Simulation summary

Cs1 Cu1 P1 Se1 Te2 (P2_1/c), temperature: 300 / HSE06 / lattice thermal conductivity along c at 300 K by the Boltzmann equation in HSE06: 0.39 W/(m K)
Y3ScO6 (yttrium scandium oxide) (R-3), temperature: 300 / HSE06 / lattice thermal conductivity along c at 300 K by the Boltzmann equation in HSE06: 11.42 W/(m K)
Tl2BaTe2 (thallium barium telluride) (R-3m), temperature: 300 / HSE06+D3 / lattice thermal conductivity along c at 300 K by the Boltzmann equation in HSE06: 1.01 W/(m K)
HfGeO4 (I41/a), temperature: 300 / HSE06 / lattice thermal conductivity along c at 300 K by the Boltzmann equation in HSE06: 9.59 W/(m K)